First-principles data

compound  symmetry  functional  lowest optical phonon at the zone centre (negative if imaginary) [cm⁻¹]
rhombohedral C2CrTi  R3m  r2SCAN  263.1
cubic C4HfV3  Pm-3m  GFN1-xTB (tight binding)  104.3
tetragonal NbTiZn2  P4/mmm  PET-MAD-S 1.6 (machine-learned potential)  161.9
In5Ga2As2Sb5  R3m  PET-OMat-S (machine-learned potential)  20.53